DFT results

r2SCAN gives Co3 Ge4 Pd1 (space group Pm) a unit cell volume (Z = 1) of 109.3 Å³.

PBEsol predicts that Ge2 Pd6 Sb1 (space group P-62m) has a cell volume (Z = 1) of 139.0 Å³.

PBEsol gives Cu2 Ge1 In2 Se8 Si1 (space group C2) a unit cell volume of 690.5 Å³ and a number of formula units Z of 2.

r2SCAN gives beta-K2SO4-type Rb2MoO4 a cell volume V (28 atoms) of 571.8 Å³.

LDA gives N4 Nb1 Ti3 (space group R-3m) a cell volume V (hexagonal axes, 24 atoms) of 225.7 Å³ and a volume per atom of 9.405 Å³.

r2SCAN gives SrCu2Te2 (space group Fmmm) a conventional cell volume of 488.6 Å³ and a number of atoms in the cell of 20.

r²SCAN+U gives Fe2P2O7 (space group P21/c) a volume of the conventional unit cell (Z = 2) of 244.0 Å³.

rev-vdW-DF2 gives Br4 Ge1 (space group P-43m) a unit cell volume (Z = 1) of 178.2 Å³.

PBEsol gives WMo5Al2 (space group P-4m2) a volume of the conventional unit cell (8 atoms) of 119.5 Å³ and a volume per atom of 14.94 Å³.

PBE gives NaCr4Bi12 (space group Immm) a unit cell volume of 998.6 Å³, a number of atoms in the cell of 34 and a volume per atom of 29.37 Å³.

r2SCAN gives Cu3Au-type NiPt3 a volume of the conventional unit cell of 57.17 Å³ and a number of atoms in the cell of 4.

r2SCAN gives Ag2 Ca2 La1 Te6 Y1 (space group C2/m) a volume of the conventional unit cell of 745.2 Å³ and a number of formula units Z of 2.

HSE06 gives K2 O3 Ti1 (space group Cmcm) a cell volume of 383.5 Å³ and a number of atoms in the cell of 24.

r2SCAN predicts that Ni1 Pt2 Rh1 (space group P4/mmm) has a volume of the unit cell of 55.53 Å³ and a number of formula units Z of 1.

PET-OMAD-S (machine-learned potential) gives N1 Ti1 Zr1 (space group Pmn2_1) a cell volume of 83.14 Å³ and a number of formula units Z of 2.

r²SCAN+rVV10 predicts that Cs1 Nd1 S4 (space group P4/nbm) has a unit cell volume of 319.3 Å³ and a number of atoms in the cell of 12.

r2SCAN predicts that Bi1 O2 Rb1 (space group R-3m) has a unit-cell volume (hexagonal axes, 12 atoms) of 223.5 Å³ and a volume per atom of 18.63 Å³.

rSCAN gives Ge2SSe (space group P4/mmm) a unit cell volume of 83.86 Å³ and a number of atoms in the cell of 4.

r²SCAN+rVV10 gives Au1 Hg2 Rh3 Y2 (space group Pm) a unit cell volume of 145.5 Å³ and a number of atoms in the cell of 8.

PET-OMAD-S (machine-learned potential) gives Al6 Ta5 (space group Cmmm) a volume of the unit cell (Z = 2) of 356.5 Å³ and a volume per atom of 16.20 Å³.

r²SCAN+rVV10 gives arsenolite (As4O6) (space group Fd-3m) a unit cell volume (Z = 8) of 1303 Å³ and a volume per atom of 16.29 Å³.

PBEsol predicts that Al1 In1 O8 Os2 (space group P-1) has a unit-cell volume of 128.9 Å³ and a number of formula units Z of 1.

HSE06 predicts that Ag8 Cu1 Sb3 (space group P3m1) has a cell volume of 239.5 Å³, a number of formula units Z of 1 and a volume per atom of 19.96 Å³.

r²SCAN+rVV10 gives I3 Ru1 (space group R-3) a unit cell volume (hexagonal axes, Z = 6) of 782.6 Å³.

r2SCAN gives Cd3 Mg1 Se4 (space group C2/m) a volume of the unit cell of 359.0 Å³ and a number of formula units Z of 2.

rVV10 gives Pd5 Se2 Sn1 (space group I4/mmm) a unit cell volume (16 atoms) of 303.7 Å³.

LDA gives rock-salt ZnO (space group Fm-3m) a volume of the conventional unit cell of 75.69 Å³ and a number of atoms in the cell of 8.

LDA predicts that Mg1 Sn1 Zr2 (space group P4/mmm) has a conventional cell volume (Z = 1) of 81.37 Å³ and a volume per atom of 20.34 Å³.

LDA gives Ge5 S4 Se1 (space group I4/mmm) a unit-cell volume of 382.5 Å³, a number of formula units Z of 2 and a volume per atom of 19.13 Å³.

HSE06 predicts that As1 F6 Rh1 (space group R-3) has a cell volume V (hexagonal axes, Z = 3) of 337.5 Å³ and a volume per atom of 14.06 Å³.

PET-MAD-S 1.6 (machine-learned potential) predicts that Na2PdI2Br4 (space group I4/mmm) has a unit cell volume (18 atoms) of 566.1 Å³.

PET-OMAD-S (machine-learned potential) predicts that Tc (space group Fm-3m) has a unit cell volume (4 atoms) of 56.32 Å³.